{"compound": "Ba4Sr4Mg", "space_group": "I4/m", "method": "r²SCAN", "K_0 [GPa]": 10}
{"compound": "Co5Ni", "space_group": "P-62m", "method": "PBEsol", "K_0 [GPa]": 244}
{"compound": "Sc4BiS2", "space_group": "Cmcm", "method": "r²SCAN", "K_0 [GPa]": 88}
{"compound": "RbZnI3", "space_group": "Cmc21", "method": "r2SCAN+rVV10", "K_0 [GPa]": 11}
{"compound": "Ca3GaN3", "space_group": "P63/m", "method": "r²SCAN", "K_0 [GPa]": 88}
{"compound": "Ba2Sb2O7", "space_group": "Imma", "method": "r²SCAN", "K_0 [GPa]": 139}
{"compound": "CuHfNS", "space_group": "R-3m", "method": "r²SCAN", "K_0 [GPa]": 153}
{"compound": "Pt5Al", "space_group": "P4/mmm", "method": "EAM (force field)", "K_0 [GPa]": 230}
{"compound": "RbHf7N8", "space_group": "P-3m1", "method": "r²SCAN", "K_0 [GPa]": 207}
{"compound": "Ga2Al3AsSb4", "space_group": "Cm", "method": "PET-OMat-S (machine-learned potential)", "K_0 [GPa]": 49}
{"compound": "BaAg3Au2", "space_group": "P6/mmm", "method": "r²SCAN", "K_0 [GPa]": 74}
{"compound": "Sc2RuIn", "space_group": "Fm-3m", "method": "r²SCAN", "K_0 [GPa]": 113}
{"compound": "Th3As5S", "space_group": "Pmmn", "method": "r²SCAN", "K_0 [GPa]": 100}
{"compound": "CaCoGe", "space_group": "Pnma", "system": "at a pressure of 6 GPa", "method": "HISS", "K_0 [GPa]": 119}
{"compound": "CdIr2Te4", "space_group": "Fd-3m", "method": "r²SCAN", "K_0 [GPa]": 81}
{"compound": "Ca2LaS3", "space_group": "P-3m1", "method": "PET-OMat-S (machine-learned potential)", "K_0 [GPa]": 62}
{"compound": "2H-molybdenum diselenide", "method": "rev-vdW-DF2", "K_0 [GPa]": 49, "lab value": "bulk modulus = 45.7 GPa"}
{"compound": "cesium sulfide (Cs2S)", "space_group": "I4/mcm", "method": "r2SCAN+rVV10", "K_0 [GPa]": 14, "lab value": "Cs2S (Pnma): bulk modulus = 6.7 GPa"}
{"compound": "HfNb4Mo", "space_group": "P4/mmm", "method": "PBEsol", "K_0 [GPa]": 175}
{"compound": "ScZrMo2C4", "space_group": "P-3m1", "method": "PBEsol", "K_0 [GPa]": 279}
{"compound": "BaLaRuGeO", "space_group": "P4/nmm", "method": "r²SCAN", "K_0 [GPa]": 73}
{"compound": "TiPd", "space_group": "P4/mmm", "method": "r²SCAN", "K_0 [GPa]": 166}
{"compound": "AgCuIn2SeSTe2", "space_group": "P1", "method": "MACE-MPA-0 (machine-learned potential)", "K_0 [GPa]": 43}
{"compound": "Sc3MnC4", "space_group": "Immm", "method": "r²SCAN", "K_0 [GPa]": 167}
{"compound": "CaScCu2Ga2", "space_group": "P-3m1", "method": "r²SCAN", "K_0 [GPa]": 72}
{"compound": "NiPdTaTe3", "space_group": "P21/m", "method": "r2SCAN+rVV10", "K_0 [GPa]": 36}
{"compound": "Cr2CoB2", "space_group": "P4/mbm", "method": "PBEsol", "K_0 [GPa]": 321}
{"compound": "barium hexafluoroplatinate (BaPtF6)", "space_group": "R-3m", "method": "r²SCAN", "K_0 [GPa]": 57}
{"compound": "Mn3Co8Si5", "space_group": "Pm-3m", "method": "r²SCAN", "K_0 [GPa]": 238}
{"compound": "Y4Ru2CuZn", "space_group": "R-3m", "method": "r²SCAN", "K_0 [GPa]": 95}
{"compound": "Ga2BiAs", "space_group": "P-4m2", "method": "r2SCAN+rVV10", "K_0 [GPa]": 57}
{"compound": "Si7C", "space_group": "P-43m", "method": "r²SCAN", "K_0 [GPa]": 113}